Q: What does r²SCAN give for Cu2Ni3O5 in C2/m, #12?
A: The total spin moment is 0.00 μB/formula unit.

Task: estimate the r²SCAN result for As5Se8 in F-43m, #216.
Answer: total spin moment 0.00 μB/formula unit

Q: What does r²SCAN+U give for Cu2TaNb3O11 in C2/c, #15?
A: The total spin moment is 0.00 μB/formula unit.

Q: What does r²SCAN+rVV10 give for NaIrSeS in P3m1, #156?
A: The net moment is 0.00 μB/formula unit.

Q: What does r²SCAN give for La3Ta2N6 in I4/mmm, #139?
A: The total magnetic moment is 0.00 μB per formula unit.

Task: estimate the r²SCAN+U result for MnCrTeO6 in C2/c, #15.
Answer: magnetic moment 7.00 μB/formula unit

Q: What does BEEF-vdW give for C40 tantalum disilicide?
A: The magnetic moment per formula unit is 0.00 μB.

Task: estimate the r²SCAN result for BaPbMn2O6 in P-6m2, #187 (remark: another spin order may be lower).
Answer: magnetic moment per formula unit 6.0 μB